compound	space group	functional	result
intermetallic CaMg4Ga2	P42/mnm, No. 136	DFT-r2SCAN	interband ε2 (0.5 eV) 91; interband ε2 (0.75 eV) 70; interband ε2 (1 eV) 37; interband ε2 (1.25 eV) 41; interband ε2 (1.5 eV) 41; interband ε2 (2 eV) 24
YCu2Au4Al	R-3m	DFT-r2SCAN	interband ε2 (0.5 eV) 90; interband ε2 (0.75 eV) 68; interband ε2 (1 eV) 40; interband ε2 (1.25 eV) 31; interband ε2 (1.5 eV) 21; interband ε2 (2 eV) 10
SrPd3AgAu	P-6m2	DFT-r2SCAN	interband ε2 (3 eV) 9.3; interband ε2 (5 eV) 3.8
intermetallic YSc2Ag	Pnma, No. 62	DFT-r2SCAN	interband ε2 (3 eV) 7.4; interband ε2 (5 eV) 4.1
SmNiSi3	Cmmm	DFT-r2SCAN	interband ε2 (0.5 eV) 34; interband ε2 (0.75 eV) 24; interband ε2 (1 eV) 18; interband ε2 (1.25 eV) 20; interband ε2 (1.5 eV) 18; interband ε2 (2 eV) 20
Sc6Si2BiSe3	C2/m, No. 12	DFT-r2SCAN	interband ε2 (3 eV) 10; interband ε2 (5 eV) 8.5
intermetallic La2Cu7Ga3	P2/m, No. 10	DFT-r2SCAN	interband ε2 (0.5 eV) 87; interband ε2 (0.75 eV) 56; interband ε2 (1 eV) 35; interband ε2 (1.25 eV) 28; interband ε2 (1.5 eV) 20; interband ε2 (2 eV) 13
Mn2PaO6 (manganese protactinium oxide)	I4/mmm, No. 139	r2SCAN+U	interband ε2 (3 eV) 2.9; interband ε2 (5 eV) 5.6
intermetallic Mn3Al	I4/mmm, No. 139	DFT-r2SCAN	interband ε2 (3 eV) 15; interband ε2 (5 eV) 8.7
CuMn2O6	P-31m	r2SCAN+U+rVV10	interband ε2 (0.5 eV) 5.9; interband ε2 (0.75 eV) 12; interband ε2 (1 eV) 9.8; interband ε2 (1.25 eV) 8.4; interband ε2 (1.5 eV) 2.6; interband ε2 (2 eV) 5.0
NbNiSe3 (niobium nickel selenide)	P21/m, No. 11	r2SCAN+rVV10	interband ε2 (0.5 eV) 45; interband ε2 (0.75 eV) 21; interband ε2 (1 eV) 12; interband ε2 (1.25 eV) 12; interband ε2 (1.5 eV) 12; interband ε2 (2 eV) 13
PdTi2Se6 (palladium titanium selenide)	C2/m, No. 12	r2SCAN+rVV10	interband ε2 (3 eV) 12; interband ε2 (5 eV) 6.8
PrRh3C (praseodymium rhodium carbide)	Pm-3m, No. 221	DFT-r2SCAN	interband ε2 (0.5 eV) 17; interband ε2 (0.75 eV) 23; interband ε2 (1 eV) 23; interband ε2 (1.25 eV) 21; interband ε2 (1.5 eV) 20; interband ε2 (2 eV) 21
La3GeTe2	Immm, No. 71	r2SCAN+rVV10	interband ε2 (3 eV) 7.4; interband ε2 (5 eV) 9.9
intermetallic Pt5GaSn	P4/mmm, No. 123	DFT-r2SCAN	interband ε2 (3 eV) 14; interband ε2 (5 eV) 6.9
CaLaZn3	Cmcm	DFT-r2SCAN	interband ε2 (0.5 eV) 91; interband ε2 (0.75 eV) 57; interband ε2 (1 eV) 37; interband ε2 (1.25 eV) 26; interband ε2 (1.5 eV) 20; interband ε2 (2 eV) 11